Calculated properties

| formula | space group | theory | remark | result |
|---|---|---|---|---|
| Ag3SnF7 | R3m | GGA-PBEsol | - | volume of the conventional unit cell (hexagonal axes, 33 atoms) 451.6 Å³ |
| SrAcMgO6As | Pnma, No. 62 | r²SCAN | - | volume of the conventional unit cell (40 atoms) 634.0 Å³ |
| FeZnCsF6 | Imma, No. 74 | PBE+U | - | unit-cell volume (Z = 4) 596.2 Å³ |
| Mo3Ti3Si5 | Cm, No. 8 | PET-OMat-S (machine-learned potential) | doubtful: it relaxed to a cell whose proportions differ from the given one's by over 8% | volume of the conventional unit cell 363.8 Å³; number of atoms in the cell 22 |
| LaScO4 | Cm | LC-ωPBE+SOC | - | volume of the conventional unit cell 154.7 Å³; number of atoms in the cell 12; volume per atom 12.89 Å³ |
| ScGa2AsS3 | Cm, No. 8 | PET-MAD-S 1.6 (machine-learned potential) | - | unit-cell volume 342.3 Å³; number of formula units Z 2 |
| ScLa3O6 | Cm, No. 8 | MACE-MPA-0 (machine-learned potential) | - | unit cell volume (Z = 2) 336.8 Å³ |
| Ti4CoNi3Si4 | Pm | MACE-MPA-0 (machine-learned potential) | - | volume of the unit cell (12 atoms) 158.7 Å³ |